DFT results

r2SCAN meta-GGA gives InRuGa (space group Cmcm) an electronic density of states near the Fermi level (within about 0.4 eV) of 0.365 states/eV per atom. r2SCAN meta-GGA predicts that Sc₂SbBi (space group P6₃/mmc) (remark: doubtful) has an electronic density of states near the Fermi level (within about 0.4 eV) of 0.206 states/eV per atom. r2SCAN meta-GGA gives Ni substituting for Mn in GdV4Mn3O12 (space group Im-3) (1 in 6) an electronic density of states near the Fermi level (within about 0.4 eV) of 0.363 states/eV per atom, a spin polarization near the Fermi level of 93.60 %, a total spin moment per cell of 49 Bohr magnetons and a maximum site-projected spin moment of 7.005 Bohr magnetons. rVV10 predicts that C₁₀H₈Cl₂AgI₂N₂ (space group P1̄) ((001) biaxial strain, ε = -1.2%) has an electronic density of states near the Fermi level (within about 0.4 eV) of 0.115 states/eV per atom, a ΔE vs. the undeformed cell of 0.382 meV atom⁻¹ and a mean in-plane normal stress in the tension-positive convention of -0.393 GPa. DFT (PBEsol) predicts that Cu₆Hf₂TaAs₆ (space group P3̄1m) has an electronic density of states near the Fermi level (within about 0.4 eV) of 0.359 states/eV per atom. r2SCAN meta-GGA predicts that S substituting for Te in TiCu3Te3Se (space group R3m) (1 in 12) has an electronic density of states near the Fermi level (within about 0.4 eV) of 0.619 states/eV per atom. r2SCAN+SOC gives I_S in BaCu₃S₃ (space group R3̄) (substitution level 1/12) (remark: doubtful: the average over energy may be far from the value at the Fermi level itself, and can even change the other way) an electronic density of states near the Fermi level (within about 0.4 eV) of 0.511 states/eV per atom. vdW-DF2 gives Ti₄CuAl₅ (space group P3m1) an electronic density of states near the Fermi level (within about 0.4 eV) of 0.797 states/eV per atom. HSE06 hybrid DFT gives Ir2CoNiSi2 (space group P3m1) an electronic density of states near the Fermi level (within about 0.4 eV) of 0.379 states/eV per atom. HSE06 hybrid DFT gives Ti₆O (space group P3̄1c) an electronic density of states near the Fermi level (within about 0.4 eV) of 0.454 states/eV per atom. HSE06 hybrid DFT predicts that ZnAuAg₃ (space group Cm) has an electronic density of states near the Fermi level (within about 0.4 eV) of 0.230 states/eV per atom. PBEsol+D3(BJ) predicts that Ga_Hg in HgGeSe (space group P3m1) (dopant: Ga, 11.1%) has an electronic density of states near the Fermi level (within about 0.4 eV) of 0.262 states/eV per atom. DFT (PBEsol) gives a neutral Sn vacancy (site 1 of 3) in La2Ag3CuSn4 (space group P-4m2) (30-atom cell) an electronic density of states near the Fermi level (within about 0.4 eV) of 0.453 states/eV per atom. r2SCAN meta-GGA gives FeCoAl2 (space group I41/amd) (remark: doubtful: the cells may be in different spin or electronic states, so their differences needn't come from the stated change) an electronic density of states near the Fermi level (within about 0.4 eV) of 0.580 states/eV per atom, a spin polarization near the Fermi level of -60.51 % and a maximum site-projected spin moment of 1.146 Bohr magnetons. MS2 predicts that Ta4V6GaSi (space group P-3m1) has an electronic density of states near the Fermi level (within about 0.4 eV) of 1.036 states/eV per atom. HSE06 hybrid DFT gives Fe₃SnS₂ (space group P6₃/mmc) an electronic density of states near the Fermi level (within about 0.4 eV) of 0.256 states/eV per atom, a spin polarization near the Fermi level of -37.49 % and a maximum site-projected spin moment of 3.204 Bohr magnetons. HISS gives Mg₃Y₃RhPd₂ (space group P31m) an electronic density of states near the Fermi level (within about 0.4 eV) of 0.556 states/eV per atom. TM predicts that Sn_Ga (9-fold site) in SrAu₆Ga₄ (space group P6̄m2) (substitution level 1/12) has an electronic density of states near the Fermi level (within about 0.4 eV) of 0.335 states/eV per atom. r2SCAN meta-GGA predicts that Cuᵢ⁰ in Sc₅SbBi₄ (space group Immm) (periodic cell with 30 atoms) has an electronic density of states near the Fermi level (within about 0.4 eV) of 0.217 states/eV per atom. r2SCAN+D3(BJ) gives a neutral Zn-on-Nb antisite in Ti4Nb4Zn (space group I4/mmm) (27-atom cell) an electronic density of states near the Fermi level (within about 0.4 eV) of 1.093 states/eV per atom. SCAN predicts that Mg₅TiAl₂ (space group C222) has an electronic density of states near the Fermi level (within about 0.4 eV) of 0.479 states/eV per atom, a spin polarization near the Fermi level of -4.29 % and a maximum site-projected spin moment of 1.443 Bohr magnetons. DFT-LDA gives a neutral Si-on-Ge antisite (site 5 of 6) in Ge6Si5C (space group Pm) (72-atom cell) an electronic density of states near the Fermi level (within about 0.4 eV) of 0.071 states/eV per atom. MS2 gives V₃Cr₄ (space group R3̄) (under 7.5 GPa pressure) an electronic density of states near the Fermi level (within about 0.4 eV) of 0.843 states/eV per atom. r2SCAN meta-GGA gives Rh_La⁰ in LaRhCuZn (space group R3m) (periodic cell with 32 atoms) an electronic density of states near the Fermi level (within about 0.4 eV) of 0.482 states/eV per atom.